- melt-quenched amorphous SiO₂-B₂O₃ (molar ratio 73.4:26.6): r2SCAN+rVV10 (remark: a learned potential made the glass; the cells have voids) cv (harmonic, 100 K) 0.290 kJ/(kg K), cv (harmonic, 150 K) 0.439 kJ/(kg K), cv (harmonic, 200 K) 0.569 kJ/(kg K), cv (harmonic, 250 K) 0.683 kJ/(kg K), cv (harmonic, 300 K) 0.781 kJ/(kg K), cv (harmonic, 400 K) 0.938 kJ/(kg K)
- Sc3In2Al2N7 in R3m: r²SCAN volume per atom 10.8 Å^3/atom
- Sc₃Ir₄Ga in No. 47: r²SCAN (remark: metallic, and in good metals electrons carry most of the heat) ratio of bulk modulus to shear modulus 2.29, longitudinal wave velocity 4.89 km s⁻¹, transverse sound velocity 2.57 km s⁻¹, mean sound velocity vm 2.87 km s⁻¹, θD 341 K, κL,min 0.89 W m-1 K-1
- TiW₂Co in No. 225: PBEsol crystallographic density Dx 14.00 g/cc, decomposition energy ΔEd (compound minus competing phases) 421 meV/atom, D(EF) 0.91 per eV per atom
- C12H10ClIN2 in P-1: r2SCAN+rVV10 mean C Bader volume 10.5 Å3, mean H Bader volume 6.1 Å3, mean N Bader volume 12.4 Å3, mean I Bader volume 56.8 Å3, mean Cl Bader volume 28.3 Å3
- C₇H₅Br₂NO₂ in No. 2, at p = 3 GPa: DD-RSH-CAM theoretical lowest direct bandgap 4.902 eV
- Mg2Zn5STe6 in R3m: PET-OMat-S (machine-learned potential) GH 17.34 GPa, E_Hill 45.49 GPa, elastic modulus C11 65.15 GPa, elastic modulus C12 29.28 GPa, elastic modulus C13 23.67 GPa, elastic modulus C33 79.50 GPa
- Y2Co4SiGeAs2 in Amm2: r²SCAN average bond length from Ge to its 5 closest atoms 2.370 Å